r2SCAN+rVV10 and r2SCAN predicts that SnBa2CsS4Cl (space group I4/mcm) has a Frohlich constant for electrons of 2.47, an e⁻ polaron binding energy of 69 meV, an electron polaron mass of 1.1 m_0, a Fröhlich α (holes) of 3.90, a h⁺ polaron binding energy of 111 meV and a mean LO phonon frequency ωLO of 27 meV.
r2SCAN+rVV10 predicts that amorphous N40Si60 (2.742 g/cm3) (remark: a learned potential made the glass) has a Cahill-Watson-Pohl minimum thermal conductivity at T = 300 K of 1.4 W/(m·K), a Cahill-Pohl lower limit to the thermal conductivity at high T of 1.9 W/(m·K), a longitudinal wave velocity of 9.23 km/s and a shear wave velocity of 5.36 km/s.
DFT (r2SCAN) gives Hf3Rh4Zn (space group P4/mmm) a mean Bader atomic volume of hafnium of 12.7 Å3, a mean Bader atomic volume of rhodium of 19.8 Å3 and a mean Bader atomic volume of zinc of 12.8 Å3.
r2SCAN + SOC predicts that InCd2AgSe4 (space group I-42m) has a spin-orbit split-off energy of 0.25 eV, a spin splitting of the valence band of 4 meV, a spin-splitting coefficient αVB of 0.19 eV Å and a magnitude of the conduction-band spin splitting of 0.00 meV.